Simulation summary

With PBEsol + SOC, we obtain for C15 LuIr₂ a λ of 0.55, a percentage of the electron-phonon coupling constant λ from the three lowest branches of 17 %, a superconducting critical temperature Tc of 1.4 K, an anisotropic superconducting transition temperature of 1.5 K, a McMillan Tc of 1.5 K and an Allen–Dynes Tc of 1.5 K. As measured, it has a superconducting temperature of 2.47 K (C15). Calculations on Se substituting for S in monazite-type CaSO4 (space group P21/c) (1 in 4) with DFT (PBEsol) yield a substitution energy of 3.51 eV.